Simulation summary

[HSEsol] NaAgCl₄ in P2₁/c: volume of the conventional unit cell = 307.7 Å³, number of atoms in the cell = 12
[LAK] L10 NbIr: unit cell volume = 33.06 Å³, number of atoms in the cell = 2, volume per atom = 16.53 Å³
[r²SCAN] NiPdHg₄ in P4/mmm: unit cell volume = 125.1 Å³, number of atoms in the cell = 6
[r²SCAN] Zn₃Al₂ in R3̄m: conventional cell volume (hexagonal axes) = 226.5 Å³, number of formula units Z = 3, volume per atom = 15.10 Å³
[r²SCAN] β-Mn2V2O7 in C2/m: unit cell volume (Z = 2) = 273.1 Å³
[r²SCAN+rVV10] NaBa2AsTe in P4/nmm: volume of the unit cell (10 atoms) = 371.7 Å³
[r²SCAN] Na3GaP2 in Ibam: volume of the unit cell (24 atoms) = 541.4 Å³
[Stillinger-Weber (force field)] Cd₂SSe in Cm: cell volume = 629.4 Å³, number of atoms in the cell = 24
[mBEEF] KAgGa₂S₄ in I4̄2m: unit cell volume (16 atoms) = 391.6 Å³
[rVV10] Zr₂TaSeS₄Te in Cm: volume of the unit cell (Z = 2) = 434.2 Å³
[HSE] CsLu(SeO3)I2 in P21/m: cell volume V (Z = 2) = 466.2 Å³, volume per atom = 29.14 Å³
[PET-OMat-S (machine-learned potential)] CrTaO4 in Cmmm: cell volume V (Z = 2) = 135.4 Å³
[SevenNet-l3i5 (machine-learned potential)] SiGe in P-6m2: volume of the unit cell = 87.94 Å³, number of formula units Z = 2
[r²SCAN] Rh₃Ru₅ in I4̄m2: cell volume (16 atoms) = 218.3 Å³
[LDA] Ag₇AuGa₂Sb in Cm: volume of the conventional unit cell = 366.3 Å³, number of formula units Z = 2
[GGA-PBE] La2S3 in Pnma: unit cell volume (20 atoms) = 507.0 Å³, volume per atom = 25.35 Å³
[HSE] LiTaRhTl in F-43m: volume of the conventional unit cell = 252.2 Å³, number of atoms in the cell = 16
[r²SCAN] Ta₂WN in C2/m: conventional cell volume (Z = 2) = 113.4 Å³, volume per atom = 14.18 Å³
[r²SCAN] Mg(BF4)F in C2/c: volume of the conventional unit cell (28 atoms) = 325.4 Å³
[r²SCAN] Sr₃Mg₂O₅ in Immm: conventional cell volume = 292.2 Å³, number of formula units Z = 2
[r²SCAN] AgZnSb in P4̄3m: unit cell volume = 248.0 Å³, number of atoms in the cell = 12, volume per atom = 20.67 Å³
[r²SCAN] Co2PdPt4Cu in P4mm: cell volume (Z = 1) = 110.6 Å³, volume per atom = 13.82 Å³
[GGA-PBEsol] bismuth oxide in P3̄m1: unit cell volume = 75.82 Å³, number of formula units Z = 1
[PET-OMat-S (machine-learned potential)] Zr₂TaC₂ in C2/c: unit-cell volume (20 atoms) = 296.1 Å³, volume per atom = 14.81 Å³
[r²SCAN] half-Heusler LiInGe: unit cell volume = 251.8 Å³, number of atoms in the cell = 12
[PET-OMAD-S (machine-learned potential)] AgPd₃Al₃ in Imm2: unit cell volume (Z = 2) = 208.0 Å³
[SevenNet-0 (machine-learned potential)] HfSi2C3 in P3m1: cell volume V (Z = 2) = 145.7 Å³
[r²SCAN] Ce2OS2 in Pnma: volume of the unit cell = 451.0 Å³, number of formula units Z = 4
[r²SCAN+rVV10] KAu3Te2 in P-3m1: unit cell volume (6 atoms) = 187.1 Å³, volume per atom = 31.18 Å³
[r²SCAN] CaCu₂O₃ in Pmmn: unit-cell volume (Z = 2) = 146.0 Å³
[r²SCAN] Ba₂CaRuO₆ in I4/m (remark: not the ground state): unit cell volume = 291.6 Å³, number of atoms in the cell = 20
[r²SCAN+rVV10] TiGePo in P4/nmm: cell volume V (Z = 2) = 135.1 Å³, volume per atom = 22.52 Å³